- CoCr3P6Te2O24 (P1): r2SCAN+U 11 component of the elastic stiffness tensor in Voigt notation 111 GPa, 12 component of the elastic stiffness tensor in Voigt notation 11.3 GPa, 13 component of the elastic stiffness tensor in Voigt notation 31.2 GPa, 22 component of the elastic stiffness tensor in Voigt notation 127 GPa, 23 component of the elastic stiffness tensor in Voigt notation 50.5 GPa, 33 component of the elastic stiffness tensor in Voigt notation 101 GPa
- Rh3PdPt4 (I4/mmm): r²SCAN 11 component of the elastic stiffness tensor in Voigt notation 324 GPa, 12 component of the elastic stiffness tensor in Voigt notation 183 GPa, 13 component of the elastic stiffness tensor in Voigt notation 181 GPa, 33 component of the elastic stiffness tensor in Voigt notation 317 GPa, 44 component of the elastic stiffness tensor in Voigt notation 114 GPa, 66 component of the elastic stiffness tensor in Voigt notation 128 GPa
- Y2MgS4 (Pnma): r²SCAN 44 component of the elastic stiffness tensor in Voigt notation 25.1 GPa, 55 component of the elastic stiffness tensor in Voigt notation 28.4 GPa, 66 component of the elastic stiffness tensor in Voigt notation 28.3 GPa
- Y3Au4Al2 (C2/m): r²SCAN 46 component of the elastic stiffness tensor in Voigt notation -12.0 GPa
- CrPd4Cu (P4/mmm): r²SCAN 11 component of the elastic stiffness tensor in Voigt notation 263 GPa, 12 component of the elastic stiffness tensor in Voigt notation 94.3 GPa, 13 component of the elastic stiffness tensor in Voigt notation 150 GPa, 33 component of the elastic stiffness tensor in Voigt notation 217 GPa, 44 component of the elastic stiffness tensor in Voigt notation 94.3 GPa, 66 component of the elastic stiffness tensor in Voigt notation 45.4 GPa
- AgCuCdSiS4 (I-4): r²SCAN 16 component of the elastic stiffness tensor in Voigt notation -1.0 GPa
- Sr3UO2(TeO3)4 (C2/c): r²SCAN 46 component of the elastic stiffness tensor in Voigt notation -3.0 GPa
- Zn2InAl2 (I4/mmm): r²SCAN 11 component of the elastic stiffness tensor in Voigt notation 121 GPa, 12 component of the elastic stiffness tensor in Voigt notation 59.1 GPa, 13 component of the elastic stiffness tensor in Voigt notation 23.9 GPa, 33 component of the elastic stiffness tensor in Voigt notation 155 GPa, 44 component of the elastic stiffness tensor in Voigt notation 39.3 GPa, 66 component of the elastic stiffness tensor in Voigt notation 22.4 GPa
- MgNi2Ge (P6_3/mmc): r²SCAN 11 component of the elastic stiffness tensor in Voigt notation 242 GPa, 12 component of the elastic stiffness tensor in Voigt notation 105 GPa, 13 component of the elastic stiffness tensor in Voigt notation 47.0 GPa, 33 component of the elastic stiffness tensor in Voigt notation 134 GPa, 44 component of the elastic stiffness tensor in Voigt notation 59.9 GPa
- SrMgGa2Al (I-4m2): r²SCAN 11 component of the elastic stiffness tensor in Voigt notation 107 GPa, 12 component of the elastic stiffness tensor in Voigt notation 28.6 GPa, 13 component of the elastic stiffness tensor in Voigt notation 25.7 GPa, 33 component of the elastic stiffness tensor in Voigt notation 114 GPa, 44 component of the elastic stiffness tensor in Voigt notation 53.4 GPa, 66 component of the elastic stiffness tensor in Voigt notation 41.8 GPa
- La3Pd4Zn7 (C2/m): r²SCAN 44 component of the elastic stiffness tensor in Voigt notation 25.0 GPa, 55 component of the elastic stiffness tensor in Voigt notation 22.2 GPa, 66 component of the elastic stiffness tensor in Voigt notation 15.8 GPa, 15 component of the elastic stiffness tensor in Voigt notation -10.4 GPa, 25 component of the elastic stiffness tensor in Voigt notation 1.7 GPa, 35 component of the elastic stiffness tensor in Voigt notation 0.5 GPa
- Sr2Ir4GaSn3 (P-4m2): r²SCAN 11 component of the elastic stiffness tensor in Voigt notation 164 GPa, 12 component of the elastic stiffness tensor in Voigt notation 80.3 GPa, 13 component of the elastic stiffness tensor in Voigt notation 101 GPa, 33 component of the elastic stiffness tensor in Voigt notation 169 GPa, 44 component of the elastic stiffness tensor in Voigt notation 37.4 GPa, 66 component of the elastic stiffness tensor in Voigt notation 42.3 GPa
- Cs2Ba3Cu2Sb2S10 (C2/m): r2SCAN+rVV10 11 component of the elastic stiffness tensor in Voigt notation 52.1 GPa, 12 component of the elastic stiffness tensor in Voigt notation 25.6 GPa, 13 component of the elastic stiffness tensor in Voigt notation 24.2 GPa, 22 component of the elastic stiffness tensor in Voigt notation 58.5 GPa, 23 component of the elastic stiffness tensor in Voigt notation 24.2 GPa, 33 component of the elastic stiffness tensor in Voigt notation 65.9 GPa
- Ba2SbS3 (Immm): r2SCAN+rVV10 11 component of the elastic stiffness tensor in Voigt notation 58.6 GPa, 12 component of the elastic stiffness tensor in Voigt notation 24.3 GPa, 13 component of the elastic stiffness tensor in Voigt notation 21.3 GPa, 22 component of the elastic stiffness tensor in Voigt notation 124 GPa, 23 component of the elastic stiffness tensor in Voigt notation 20.8 GPa, 33 component of the elastic stiffness tensor in Voigt notation 122 GPa
- ScNi6As4 (P-6m2): r²SCAN 11 component of the elastic stiffness tensor in Voigt notation 233 GPa, 12 component of the elastic stiffness tensor in Voigt notation 129 GPa, 13 component of the elastic stiffness tensor in Voigt notation 117 GPa, 33 component of the elastic stiffness tensor in Voigt notation 244 GPa, 44 component of the elastic stiffness tensor in Voigt notation 48.8 GPa
- TiMnRhGa (I-4m2): r²SCAN 11 component of the elastic stiffness tensor in Voigt notation 277 GPa, 12 component of the elastic stiffness tensor in Voigt notation 49.2 GPa, 13 component of the elastic stiffness tensor in Voigt notation 131 GPa, 33 component of the elastic stiffness tensor in Voigt notation 214 GPa, 44 component of the elastic stiffness tensor in Voigt notation 99.0 GPa, 66 component of the elastic stiffness tensor in Voigt notation 6.2 GPa
- CaMnF5 (C2/c): r2SCAN+U 46 component of the elastic stiffness tensor in Voigt notation -6.8 GPa
- Ba3Cu2Ge4 (C2/m): r²SCAN 46 component of the elastic stiffness tensor in Voigt notation -0.1 GPa
- C9H14AgN5S3 (P6_3/m): r2SCAN+rVV10 11 component of the elastic stiffness tensor in Voigt notation 37.6 GPa, 12 component of the elastic stiffness tensor in Voigt notation 18.0 GPa, 13 component of the elastic stiffness tensor in Voigt notation 15.3 GPa, 33 component of the elastic stiffness tensor in Voigt notation 53.4 GPa, 44 component of the elastic stiffness tensor in Voigt notation 8.7 GPa
- Zr3Ti3Ge2P (P-62m): r²SCAN 11 component of the elastic stiffness tensor in Voigt notation 272 GPa, 12 component of the elastic stiffness tensor in Voigt notation 77.4 GPa, 13 component of the elastic stiffness tensor in Voigt notation 99.8 GPa, 33 component of the elastic stiffness tensor in Voigt notation 218 GPa, 44 component of the elastic stiffness tensor in Voigt notation 110 GPa
- ZrNbRh6 (P63/mmc): r²SCAN 11 component of the elastic stiffness tensor in Voigt notation 437 GPa, 12 component of the elastic stiffness tensor in Voigt notation 164 GPa, 13 component of the elastic stiffness tensor in Voigt notation 148 GPa, 33 component of the elastic stiffness tensor in Voigt notation 470 GPa, 44 component of the elastic stiffness tensor in Voigt notation 109 GPa
- LaPd5In2 (Immm): r²SCAN 11 component of the elastic stiffness tensor in Voigt notation 136 GPa, 12 component of the elastic stiffness tensor in Voigt notation 74.5 GPa, 13 component of the elastic stiffness tensor in Voigt notation 86.3 GPa, 22 component of the elastic stiffness tensor in Voigt notation 176 GPa, 23 component of the elastic stiffness tensor in Voigt notation 91.7 GPa, 33 component of the elastic stiffness tensor in Voigt notation 187 GPa
- MnFe2 (C2/m): r²SCAN 11 component of the elastic stiffness tensor in Voigt notation 196 GPa, 12 component of the elastic stiffness tensor in Voigt notation 86.0 GPa, 13 component of the elastic stiffness tensor in Voigt notation 62.9 GPa, 22 component of the elastic stiffness tensor in Voigt notation 158 GPa, 23 component of the elastic stiffness tensor in Voigt notation 105 GPa, 33 component of the elastic stiffness tensor in Voigt notation 180 GPa
- LaRhAl11 (C2/m): r²SCAN 44 component of the elastic stiffness tensor in Voigt notation 49.4 GPa, 55 component of the elastic stiffness tensor in Voigt notation 46.4 GPa, 66 component of the elastic stiffness tensor in Voigt notation 59.7 GPa, 15 component of the elastic stiffness tensor in Voigt notation 0.0 GPa, 25 component of the elastic stiffness tensor in Voigt notation -13.8 GPa, 35 component of the elastic stiffness tensor in Voigt notation 7.7 GPa
- LaNiPdGa2 (P4/nmm): r²SCAN (remark: elastically unstable) 11 component of the elastic stiffness tensor in Voigt notation 140 GPa, 12 component of the elastic stiffness tensor in Voigt notation 62.3 GPa, 13 component of the elastic stiffness tensor in Voigt notation 105 GPa, 33 component of the elastic stiffness tensor in Voigt notation 126 GPa, 44 component of the elastic stiffness tensor in Voigt notation 43.4 GPa, 66 component of the elastic stiffness tensor in Voigt notation -7.5 GPa
- Mn3CrP6Te2O24 (P1): r2SCAN+U 11 component of the elastic stiffness tensor in Voigt notation 78.3 GPa, 12 component of the elastic stiffness tensor in Voigt notation 8.7 GPa, 13 component of the elastic stiffness tensor in Voigt notation 23.8 GPa, 22 component of the elastic stiffness tensor in Voigt notation 80.2 GPa, 23 component of the elastic stiffness tensor in Voigt notation 40.3 GPa, 33 component of the elastic stiffness tensor in Voigt notation 79.7 GPa
- Na3FeO3 (Cc): r2SCAN+U 46 component of the elastic stiffness tensor in Voigt notation 3.2 GPa
- Ca3Au4Sn2 (C2/m): r²SCAN 11 component of the elastic stiffness tensor in Voigt notation 86.6 GPa, 12 component of the elastic stiffness tensor in Voigt notation 65.1 GPa, 13 component of the elastic stiffness tensor in Voigt notation 44.5 GPa, 22 component of the elastic stiffness tensor in Voigt notation 129 GPa, 23 component of the elastic stiffness tensor in Voigt notation 53.0 GPa, 33 component of the elastic stiffness tensor in Voigt notation 87.1 GPa
- VSe2F5 (P-1): r2SCAN+U+rVV10 44 component of the elastic stiffness tensor in Voigt notation 16.5 GPa, 55 component of the elastic stiffness tensor in Voigt notation 19.5 GPa, 66 component of the elastic stiffness tensor in Voigt notation 27.6 GPa, 14 component of the elastic stiffness tensor in Voigt notation 15.0 GPa, 15 component of the elastic stiffness tensor in Voigt notation 0.2 GPa, 16 component of the elastic stiffness tensor in Voigt notation -0.4 GPa
- Sc2TaN3 (Pnma): r²SCAN 44 component of the elastic stiffness tensor in Voigt notation 168 GPa, 55 component of the elastic stiffness tensor in Voigt notation 216 GPa, 66 component of the elastic stiffness tensor in Voigt notation 167 GPa
- La3Ag2Zn2Si4 (Immm): r²SCAN 11 component of the elastic stiffness tensor in Voigt notation 164 GPa, 12 component of the elastic stiffness tensor in Voigt notation 46.7 GPa, 13 component of the elastic stiffness tensor in Voigt notation 52.0 GPa, 22 component of the elastic stiffness tensor in Voigt notation 137 GPa, 23 component of the elastic stiffness tensor in Voigt notation 51.4 GPa, 33 component of the elastic stiffness tensor in Voigt notation 166 GPa
- SrMn2(P2O7)2 (P-1): r2SCAN+U 11 component of the elastic stiffness tensor in Voigt notation 149 GPa, 12 component of the elastic stiffness tensor in Voigt notation 48.6 GPa, 13 component of the elastic stiffness tensor in Voigt notation 47.2 GPa, 22 component of the elastic stiffness tensor in Voigt notation 177 GPa, 23 component of the elastic stiffness tensor in Voigt notation 46.6 GPa, 33 component of the elastic stiffness tensor in Voigt notation 109 GPa